DFT results

- orthorhombic Rb$_2$LiSb (Cmcm): r²SCAN cell volume V (Z = 4) 633.6 Å³, volume per atom 39.60 Å³
- petzite Ag3AuTe2: r2SCAN+rVV10 cell volume V (Z = 8) 1114 Å³, volume per atom 23.20 Å³
- Ti2Ge (P4/nmm): LDA cell volume V 92.05 Å³, number of atoms in the cell 6
- 19H-SiC (P3m1): GGA-PBEsol cell volume V (Z = 19) 393.3 Å³, volume per atom 10.35 Å³
- tetragonal Cu$_2$MgO$_4$ (I4$_1$/a): r²SCAN cell volume V (Z = 4) 268.2 Å³, volume per atom 9.580 Å³
- monoclinic In$_2$Ga$_2$S$_3$Te (Pm): LDA (remark: doubtful: it relaxed to a cell whose proportions differ from the given one's by over 8%) cell volume V 182.2 Å³, number of formula units Z 1, volume per atom 22.78 Å³
- rhombohedral Rb$_3$Na$_3$CdBr$_8$ (R$\bar{3}$m): r2SCAN+rVV10 cell volume V (hexagonal axes, Z = 3) 1498 Å³
- Sc4SnTe3 (I4/mmm): r2SCAN+rVV10 cell volume V 403.5 Å³, number of formula units Z 2, volume per atom 25.22 Å³
- tetragonal VWPd$_4$ (P4/mmm): GGA-PBEsol cell volume V (Z = 1) 86.06 Å³
- hexagonal Ba$_2$H$_3$NO$_6$ (P$\bar{6}$2m): r²SCAN cell volume V 158.9 Å³, number of atoms in the cell 12, volume per atom 13.24 Å³
- MgCdSn2P4 (I-4): r2SCAN+SOC cell volume V 403.8 Å³, number of atoms in the cell 16
- In2TeSe (R3m): rev-vdW-DF2 cell volume V (hexagonal axes, 24 atoms) 806.3 Å³
- NiCu4Al5 (Cm): MACE-MPA-0 (machine-learned potential) cell volume V 275.2 Å³, number of formula units Z 2
- orthorhombic ordered GaSb$_{1.5}$P$_{1.5}$As (Imm2): PET-MAD-S 1.6 (machine-learned potential) cell volume V (20 atoms) 489.2 Å³
- orthorhombic SO$_2$F$_2$ (Fmm2): r2SCAN+rVV10 cell volume V 272.8 Å³, number of formula units Z 4
- monoclinic HgSn$_2$ZnTe$_4$ (C2/m): r²SCAN cell volume V 459.7 Å³, number of formula units Z 2, volume per atom 28.73 Å³
- orthorhombic ordered Cs$_{0.2}$Rb$_{0.8}$I$_{0.8}$Cl$_{0.2}$ (Immm): r²SCAN cell volume V 980.6 Å³, number of atoms in the cell 20
- K2TlCl3 (Immm): SevenNet-0 (machine-learned potential) cell volume V 396.2 Å³, number of atoms in the cell 12
- orthorhombic SiSn (Amm2): r²SCAN cell volume V 351.8 Å³, number of formula units Z 8, volume per atom 21.99 Å³
- PrPdCd4 (P-6m2): r²SCAN cell volume V (Z = 1) 133.9 Å³
- alpha-FeSO$_4$: r2SCAN+U cell volume V (24 atoms) 279.1 Å³
- cubic Co$_7$Au (Fm$\bar{3}$m): r²SCAN cell volume V 376.2 Å³, number of formula units Z 4, volume per atom 11.76 Å³
- tetragonal SrGaBi$_2$ (P4/mmm): r2SCAN+SOC cell volume V (Z = 1) 119.7 Å³, volume per atom 29.92 Å³
- rhombohedral CdAlAsS (R3m): r²SCAN cell volume V (hexagonal axes) 286.2 Å³, number of formula units Z 3
- cubic Al$_3$(As$_4$O$_6$)(AsO$_4$)$_3$ (P$\bar{4}$3n): r²SCAN cell volume V (56 atoms) 818.2 Å³
- tetragonal Ca$_2$AuAg (P4/mmm): LDA cell volume V (4 atoms) 88.31 Å³
- Tm3Nd9Fe2Bi4 (Pm): GGA-PBE cell volume V 536.0 Å³, number of formula units Z 1, volume per atom 29.78 Å³
- AlRh3V4O16 (C2/m): r²SCAN cell volume V (Z = 2) 560.2 Å³, volume per atom 11.67 Å³
- HfSi5N8 (Pm): PET-MAD-S 1.6 (machine-learned potential) cell volume V 159.5 Å³, number of formula units Z 1, volume per atom 11.40 Å³
- trigonal Nd$_2$O$_2$S (P$\bar{3}$m1): r²SCAN cell volume V 93.40 Å³, number of formula units Z 1
- tetragonal Mg$_4$SnPbP$_4$ (I$\bar{4}$2m): BLYP cell volume V (Z = 2) 470.2 Å³, volume per atom 23.51 Å³
- trigonal Ti$_3$S$_3$Se$_2$Te (P3m1): LDA cell volume V (9 atoms) 177.3 Å³